MnCoNi2B4 (space group Pmm2, #25) was studied in r2SCAN, where its V/N equals 8.0 Å3/atom.